{"formula": "DyNi2Ga", "sg": "Pnma, no. 62", "xc": "r2SCAN meta-GGA", "smallest principal value of the plasma frequency tensor [eV]": 2.41, "ω_p (maximum over directions) [eV]": 3.68, "unscreened plasma frequency along a [eV]": 2.60, "b-axis plasma energy ħω_p [eV]": 3.68, "ħω_p,c [eV]": 2.41, "r.m.s. velocity on the Fermi surface [10⁵ m/s]": 2.84}